Computed values

cubic Cu₃AsSe₄ (P4̄3m) by r2SCAN meta-GGA -> C11 88.7 GPa, C12 58.5 GPa, C44 27.4 GPa
YAuGe (P-62m) by r2SCAN meta-GGA -> C11 160 GPa, C12 65.0 GPa, C13 73.9 GPa, C33 168 GPa, C44 60.8 GPa
BaAuSb3 (P21/m) by r2SCAN+rVV10 -> C46 2.5 GPa
SrCr2(P2O7)2 (P-1) by r2SCAN+U -> C11 167 GPa, C12 54.4 GPa, C13 53.6 GPa, C22 197 GPa, C23 55.6 GPa, C33 128 GPa
YCoRh2Ga4 (R-3m) by r2SCAN meta-GGA -> C11 237 GPa, C12 108 GPa, C13 74.8 GPa, C33 152 GPa, C44 62.4 GPa, C14 -33.1 GPa
orthorhombic Al₂GaPt₂NiHf₃ (Amm2) by r2SCAN meta-GGA -> C44 87.6 GPa, C55 109 GPa, C66 111 GPa
monoclinic ZnBa₂SbAs (P2₁/m) by r2SCAN+rVV10 -> C11 40.7 GPa, C12 17.5 GPa, C13 22.7 GPa, C22 79.6 GPa, C23 22.8 GPa, C33 51.5 GPa
monoclinic GaNaH₃BP₂O₁₀ (C2/c) by r2SCAN meta-GGA -> C46 -6.7 GPa
tetragonal Mo₄ZrNa₄O₁₆ (I4₁/a) by r2SCAN meta-GGA -> C16 -7.2 GPa
monoclinic WNb₉O₂₅ (C2) by r2SCAN+U -> C11 279 GPa, C12 119 GPa, C13 64.5 GPa, C22 306 GPa, C23 119 GPa, C33 280 GPa
LaAu2In2 (I4/mmm) by r2SCAN meta-GGA -> C11 109 GPa, C12 70.0 GPa, C13 79.0 GPa, C33 122 GPa, C44 29.5 GPa, C66 30.4 GPa
MgV2O2F6 (P1) by r2SCAN+U -> C24 -3.5 GPa, C25 -6.4 GPa, C26 -7.9 GPa, C34 -0.8 GPa, C35 -3.0 GPa, C36 1.0 GPa